DFT results

At the r2SCAN+rVV10 level, KCdInCl4 in P21/m shows a principal EFG component Vzz at the K site of -1.12 ×10²¹ V/m², a K quadrupolar asymmetry parameter ηQ of 0.72, a K quadrupolar coupling constant CQ (absolute value) of 1.63 MHz, a maximum potassium nuclear quadrupole resonance (NQR) frequency of 0.885 MHz, a principal EFG component Vzz at the Cd site of 4.05 ×10²¹ V/m² and a Cd quadrupolar asymmetry parameter ηQ of 0.83. According to r2SCAN meta-GGA, La2Ir2O7 in Fd-3m has a principal EFG component Vzz at the La site of -19.1 ×10²¹ V/m², a La quadrupolar asymmetry parameter ηQ of 0.05, a La quadrupolar coupling constant CQ (absolute value) of 95.2 MHz and a maximum lanthanum nuclear quadrupole resonance (NQR) frequency of 20.4 MHz.